Cs2GeS4 [C2/m], at 300 K by r2SCAN+rVV10 -> κL along a in a single 100 nm grain 0.59 W/m·K, b-axis lattice thermal conductivity of a single 100 nm grain 0.64 W/m·K, lattice thermal conductivity along the c axis within a single 100 nm grain 0.48 W/m·K
rhombohedral Zn2ScSbO6 [R3], at T = 300 K by r²SCAN -> κL along a in a single 100 nm grain 3.2 W/m·K, b-axis lattice thermal conductivity of a single 100 nm grain 3.2 W/m·K, lattice thermal conductivity along the c axis within a single 100 nm grain 3.1 W/m·K
alpha-NbO(PO4), at T = 600 K by r²SCAN -> κL along a in a single 100 nm grain 4.3 W/m·K, b-axis lattice thermal conductivity of a single 100 nm grain 4.3 W/m·K, lattice thermal conductivity along the c axis within a single 100 nm grain 3.1 W/m·K
rhombohedral CaIr(BO3)2 [R-3], at T = 300 K by r²SCAN -> κL along a in a single 100 nm grain 9.3 W/m·K, b-axis lattice thermal conductivity of a single 100 nm grain 9.3 W/m·K, lattice thermal conductivity along the c axis within a single 100 nm grain 3.4 W/m·K
orthorhombic Ho(SeO3)Cl [Pnma], at T = 600 K by r²SCAN -> κL along a in a single 100 nm grain 0.61 W/m·K, b-axis lattice thermal conductivity of a single 100 nm grain 1.7 W/m·K, lattice thermal conductivity along the c axis within a single 100 nm grain 1.0 W/m·K
triclinic MgAl2Te3Se [P1], at T = 600 K by r2SCAN+rVV10 -> κL along a in a single 100 nm grain 1.6 W/m·K, b-axis lattice thermal conductivity of a single 100 nm grain 1.6 W/m·K, lattice thermal conductivity along the c axis within a single 100 nm grain 2.0 W/m·K
α-CuNb2O6, at T = 600 K by r²SCAN -> κL along a in a single 100 nm grain 2.9 W/m·K, b-axis lattice thermal conductivity of a single 100 nm grain 1.7 W/m·K, lattice thermal conductivity along the c axis within a single 100 nm grain 1.8 W/m·K
orthorhombic La4N2Te3 [Pnma], at T = 300 K by r2SCAN+rVV10 -> κL along a in a single 100 nm grain 0.88 W/m·K, b-axis lattice thermal conductivity of a single 100 nm grain 1.6 W/m·K, lattice thermal conductivity along the c axis within a single 100 nm grain 0.93 W/m·K